Computed values

With DFT (r2SCAN), we obtain for rhombohedral Cs$_2$Fe$_2$O$_3$F$_2$ (R32) a unit-cell volume (hexagonal axes) of 629.9 Å³ and a number of formula units Z of 3.

Calculations on monoclinic CsNb$_{30}$C$_{17}$O$_6$ (C2/m) with DFT (r2SCAN) yield a unit-cell volume (108 atoms) of 1525 Å³ and a volume per atom of 14.12 Å³.

With MS0, we obtain for trigonal CdSbAs (P3m1) a unit-cell volume (3 atoms) of 72.76 Å³ and a volume per atom of 24.25 Å³.

Calculations on monoclinic Hg$_2$Zn$_2$S$_3$Se (Pm) with PET-OMAD-S+D3(BJ) (machine-learned potential) yield a unit-cell volume of 177.1 Å³ and a number of formula units Z of 1.

With DFT-PBEsol, we obtain for orthorhombic intermetallic Pd$_2$CuAl (Pmmm) (remark: doubtful: it relaxed to a cell whose proportions differ from the given one's by over 8%) a unit-cell volume (4 atoms) of 53.64 Å³ and a volume per atom of 13.41 Å³.

Calculations on monoclinic Ca$_3$CdZn$_2$N$_2$As$_2$ (Pm) with PET-OMat-S (machine-learned potential) yield a unit-cell volume of 192.1 Å³ and a number of atoms in the cell of 10.

Calculations on tetragonal intermetallic Ni$_3$Fe (I4/mmm) with CHGNet 0.3.0 (machine-learned potential) yield a unit-cell volume of 87.61 Å³, a number of atoms in the cell of 8 and a volume per atom of 10.95 Å³.

With PET-OMAD-S (machine-learned potential), we obtain for delta′-Ti2N (I41/amd) a unit-cell volume of 147.9 Å³ and a number of formula units Z of 4.